Calculated properties

PBEsol on HSE06 bands+SOC gives silicon carbide (P42/mnm) an electron mobility (directional average, 300 K) of 1600 cm² V⁻¹ s⁻¹, a basal-plane electron mobility at room temperature of 1786 cm² V⁻¹ s⁻¹ and a mean electron mobility in the plane of strain at room temperature of 1786 cm² V⁻¹ s⁻¹. Experiment gives SiC (4H, P63mc) an electron mobility of 980 cm²/(V s) (298 K). Experiment gives SiC (6H, P63mc) an electron mobility of 400 cm²/(V s) (in the basal plane).